Q: What does PET-MAD-S 1.6+D3(BJ) (machine-learned potential) give for TiSi2O6 (space group C222, No. 21)?
A: The cell volume V (18 atoms) is 278.8 Å³ and the volume per atom is 15.49 Å³.

Q: What does AM05 give for BaSrAgBi (space group F-43m, No. 216)?
A: The conventional cell volume is 544.5 Å³ and the number of atoms in the cell is 16.

Q: What does PET-OMAD-S (machine-learned potential) give for WSnS3Te (space group Imm2, No. 44)?
A: The unit cell volume is 604.8 Å³ and the number of formula units Z is 4.

Task: estimate the DFT (r2SCAN) result for NiRh3O6 (space group R3).
Answer: unit cell volume (hexagonal axes, Z = 3) 308.4 Å³